Calculated properties

LiRuO3 (R3c) / LDA / reflectance at 58.4 nm by TDDFT: 12.5 % / reflectance at 30.4 nm by TDDFT: 1.25 % / depth of absorption at 58.4 nm by TDDFT: 6.5 nm / depth of absorption at 30.4 nm by TDDFT: 15.1 nm